Computed values

compound & space group & case & functional & remark & result & measured \\
\hline
Sc3Au2In & P-3m1 & - & r2SCAN meta-GGA & - & elastic constant (C11) 146 GPa; elastic constant (C12) 99.7 GPa; elastic constant (C13) 60.4 GPa; elastic constant (C33) 170 GPa; elastic constant (C44) 27.9 GPa; elastic constant (C14) -0.3 GPa & - \\
KMo$_{3}$Se$_{3}$ & P6$_{3}$/m, No. 176 & - & r2SCAN meta-GGA & - & nearest neighbours (Mo–Se) 2.63 Å; nearest neighbours (K–Se) 3.49 Å & - \\
KVO(PO$_{4}$) & Pna2$_{1}$, No. 33 & - & r2SCAN+U & - & magnetisation 0.11 T & - \\
Ag$_{5}$B$_{3}$ & I4/mcm, No. 140 & - & r2SCAN meta-GGA & - & volume 13 Å³ per atom & - \\
TaCo$_{4}$Au & F-43m, No. 216 & - & r2SCAN meta-GGA & - & reflectance (450 nm) 56 %; reflectance (550 nm) 56 %; reflectance (633 nm) 57 %; reflectance (650 nm) 58 % & - \\
Hg$_{2}$ZnTe$_{3}$ & Cc, No. 9 & - & r2SCAN meta-GGA & - & density 7.14 g/cm³; energy above competing phases 6 meV/atom; cohesive energy 1.85 eV/atom & - \\
Sr2Ti6O13 & C2/m & - & HSE06 hybrid DFT & - & electronic permittivity 6.19; refractive index 2.49; birefringence 0.637; reflectance below the gap 0.182; electronic polarisability 39.4 Å³ per formula unit & - \\
Pca2$_{1}$ HfO$_{2}$(110) deposited on Fm-3m UN$_{2}$(110) & - & - & r2SCAN+rVV10 with HSE06 band edges & - & valence offset (film less substrate) -1.86 eV; conduction offset (film less substrate) 2.83 eV & - \\
NdOs$_{2}$Si$_{2}$ & I4/mmm, No. 139 & - & r2SCAN meta-GGA & - & interband ε2 (3 eV) 9.3; interband ε2 (5 eV) 9.8 & - \\
CuInZrSe$_{3}$ & Cmcm, No. 63 & Zr on the Cu site (Zr$_{\mathrm{Cu}}$) & HSE06 hybrid DFT & further charges may be stable & transition level above valence band (+3/+2) 0.56 eV; transition level below conduction band (+3/+2) 0.23 eV; transition level above valence band (+2/+1) 0.67 eV; transition level below conduction band (+2/+1) 0.12 eV; transition level above valence band (+1/0) 0.79 eV; transition level below conduction band (+1/0) 0.00 eV & - \\
YMgHg$_{2}$ & Fm-3m, No. 225 & - & r2SCAN meta-GGA & - & states at the Fermi level per eV per atom of its element (Y 4d) 0.50; states at the Fermi level per eV per atom of its element (Hg 5d) 0.014 & - \\
Ba(O2)F3 & P-1 & - & r2SCAN+rVV10 & - & elastic constant (C24) 2.3 GPa; elastic constant (C25) -0.3 GPa; elastic constant (C26) -1.1 GPa; elastic constant (C34) 4.9 GPa; elastic constant (C35) 1.2 GPa; elastic constant (C36) -2.1 GPa & - \\
Ga$_{5}$Al$_{2}$SbAs$_{6}$ & R3m, No. 160 & under uniaxial strain of +1% in the [11-20] direction & GFN1-xTB (tight binding) & - & volume 24 Å³ per atom & - \\
AgHg$_{2}$GaTe$_{4}$ & I-42m, No. 121 & - & r2SCAN meta-GGA & - & volume 33 Å³ per atom & - \\
(401)-oriented KAgSe$_{2}$ surface & P4/mbm, No. 127 & - & r2SCAN+rVV10 & - & surface energy 0.4 J/m² & - \\
Sr$_{8}$PdGa$_{2}$ & C2/m, No. 12 & - & r2SCAN meta-GGA & - & calculated band gap 0.0 eV & - \\
Y2OS2 & P21/c & - & r2SCAN shifted to the HSE06 gap & - & refractive index at long wavelengths 2.35; electronic permittivity 5.52; refractive index at 589 nm 2.45; birefringence at long wavelengths 0.063; birefringence at 589 nm 0.073; Abbe number 19 & - \\
EuBi$_{2}$O$_{4}$Cl & P4/mmm, No. 123 & temp. 300 K & r2SCAN meta-GGA & - & median free path (heat carriers) 27 nm; median speed (heat carriers) 2.2 km/s; median lifetime (heat carriers) 13 ps & - \\
zinc blende CdSe & - & under uniaxial strain of +1.5% in the [111] direction & HSE06 hybrid DFT & - & calculated smallest direct gap 1.459 eV & unstrained CdSe (sphalerite, F-43m): band gap 1.7 eV (300 K, direct) \\
In2Al2NAs3 & Amm2 & - & r2SCAN meta-GGA & - & volume 22 Å³ per atom & - \\
(111)-oriented TiNi$_{12}$In$_{2}$Ga$_{13}$ surface & F-43m, No. 216 & - & r2SCAN meta-GGA & on the Ni side of (111), next to Ni & energy of CH4's fragments side by side in r2SCAN 1.20 eV & - \\
CsPaSe$_{2}$ & P2$_{1}$/m, No. 11 & - & r2SCAN+rVV10 & - & magnetisation 0.18 T; spin polarisation at Fermi level 98 % & - \\
Ag$_{2}$CdSiTe$_{4}$ & I-42m, No. 121 & - & HSE06 with spin–orbit coupling & - & undoped conductivity over relaxation time (a, 600 K) 0.00037 ×10¹⁸ per Ω m s; undoped conductivity over relaxation time (a, 900 K) 0.014 ×10¹⁸ per Ω m s; undoped conductivity over relaxation time (c, 600 K) 0.00034 ×10¹⁸ per Ω m s; undoped conductivity over relaxation time (c, 900 K) 0.012 ×10¹⁸ per Ω m s & - \\
Co$_{2}$P$_{3}$O$_{10}$ & P-1, No. 2 & - & r2SCAN+U shifted to the HSE06 gap & - & refractive index at long wavelengths 1.76; electronic permittivity 3.11; refractive index at 589 nm 1.35; birefringence at long wavelengths 0.342; birefringence at 589 nm 0.318; onset of direct absorption at 1 per μm 1.43 eV & - \\
Ag8Al7CrO16 & P-3m1 & - & r2SCANh & - & calculated band gap 2.5 eV & - \\
ThPt2Al2 & P4/nmm & (100) surface & r2SCAN meta-GGA & - & surface energy 1.4 J/m² & - \\
Fe$_{2}$PtAu$_{3}$Ir$_{2}$ & Pmmm, No. 47 & - & DFT (PBEsol) & - & volume 15 Å³ per atom & - \\
Al5N4P & I-4m2 & - & PET-OMat-S (machine-learned potential) & - & lowest optical phonon at the zone centre (negative if imaginary) 140.6 cm⁻¹ & - \\
CdZnSe$_{2}$ & P-4m2, No. 115 & n-type carriers & HSE06 with spin–orbit coupling & - & Seebeck coefficient at 300 K (doping 1e+18 per cm³) -230 μV/K; Seebeck coefficient at 300 K (doping 1e+19 per cm³) -80 μV/K; Seebeck coefficient at 300 K (doping 1e+20 per cm³) -22 μV/K & - \\
Hf3Zr3CoAl2 & P-62m & - & r2SCAN meta-GGA & - & cohesive energy with spin-orbit coupling 5.54 eV/atom & - \\
Cu$_{3}$Ga$_{3}$Se$_{2}$Te$_{4}$ & Cc, No. 9 & substitutional P impurity at the Se site (P$_{\mathrm{Se}}$) (site 1 of 2), 1 out of 4 & HSE06 hybrid DFT & doubtful: the k-mesh, or the interpolation on it, may be too coarse & calculated widest gap near the Fermi level 1.144 eV & - \\
CaMgCu & P21/c & - & MS-PBEl & - & density of states within about 0.4 eV of the Fermi level 0.542 states/eV per atom & - \\